{"formula": "CsEu(CO3)2", "sg": "No. 15", "case": "151Eu nuclear gamma resonance (NGR) spectrum", "xc": "r²SCAN", "isomer shift against EuF3 (Eu) [mm/s]": -0.8}
{"formula": "MoRu", "sg": "Pmmn", "xc": "RPA@r2SCAN", "remark": "doubtful: it includes the strain energy of another functional's geometry", "formation energy [eV/atom]": 0.1}
{"formula": "Ta2Mo3Te10", "sg": "No. 12", "xc": "r2SCAN+D4", "formation energy [eV/atom]": -0.3}
{"formula": "TiV3Mo3", "sg": "P-1", "xc": "r²SCAN", "log moment slope with log volume": 8.87, "hydrostatic bulk modulus [GPa]": 192}
{"formula": "La2AcGaN4", "sg": "No. 63", "xc": "r2SCAN+SOC", "valence spin splitting [meV]": 0.00, "valence spin splitting coefficient α [eV Å]": 0.00, "conduction spin splitting [meV]": 0.00, "conduction spin splitting coefficient α [eV Å]": 0.00}
{"formula": "NiP2O7", "sg": "No. 148", "xc": "r2SCAN+U", "electrons per atom (filled shells, Ni 3d)": 7.9, "band centre from the valence band top (filled shells, Ni 3d) [eV]": -3.89, "electrons per atom (filled shells, P 3p)": 1.1, "band centre from the valence band top (filled shells, P 3p) [eV]": -5.31, "electrons per atom (filled shells, O 2p)": 4.9, "band centre from the valence band top (filled shells, O 2p) [eV]": -2.90}
{"formula": "In5Sn2Bi5", "sg": "No. 12", "xc": "r2SCAN+rVV10", "shear modulus [GPa]": 6.3, "Young's modulus [GPa]": 18.2, "Poisson ratio": 0.43, "density [g/cm³]": 8.91, "hydrostatic bulk modulus [GPa]": 45.8, "universal anisotropy index": 4.4}
{"formula": "C6H14ClNO6", "sg": "No. 4", "xc": "r2SCAN+rVV10", "elastic constant (C11) [GPa]": 20.0, "elastic constant (C12) [GPa]": 12.2, "elastic constant (C13) [GPa]": 8.8, "elastic constant (C22) [GPa]": 29.0, "elastic constant (C23) [GPa]": 7.6, "elastic constant (C33) [GPa]": 25.4}
{"formula": "TaNi3", "sg": "No. 11", "xc": "r2SCAN+rVV10", "magnetic moment [μB/atom]": 0.0}
{"formula": "PdCu2Al3", "sg": "No. 123", "case": "(001) biaxial strain, ε = +0.8%", "xc": "revTPSS", "density of states within about 0.2 eV of the Fermi level [states/eV per atom]": 0.249}
{"formula": "Tl3Ce2ScS6", "sg": "No. 12", "xc": "r2SCAN+rVV10", "effective density of valence states at 300 K [per cm³]": 1.2e+21, "distance to the next valence band of its spin [eV]": 0.00, "distance to the valence top of the other spin [eV]": 0.96}
{"formula": "Mg2B", "sg": "No. 160", "xc": "r²SCAN", "shear modulus [GPa]": 42.7, "Young's modulus [GPa]": 106, "Poisson ratio": 0.24, "density [g/cm³]": 2.08, "hydrostatic bulk modulus [GPa]": 65.7, "universal anisotropy index": 2.5}
{"formula": "amorphous As39S40Se21", "xc": "r2SCAN with HSE06's shift", "remark": "a learned potential made the glass", "refractive index at 1550 nm": 2.549}
{"formula": "Ti2V2Al", "sg": "No. 139", "xc": "r²SCAN", "mean Bader charge (Ti) [e]": 0.79, "mean Bader charge (V) [e]": -0.29, "mean Bader charge (Al) [e]": -1.00}
{"formula": "HfPbO4", "sg": "No. 47", "case": "same cell size and shape as HfSnO4", "xc": "GGA-PBEsol", "computed band gap [eV]": 0.9}
{"formula": "Ti3Sb", "sg": "No. 223", "case": "dilute solid solution of aluminum", "xc": "r²SCAN", "remark": "it replaces Sb", "heat of solution at saturation [eV]": 0.31, "change of volume [Å³ per solute atom]": -1.9}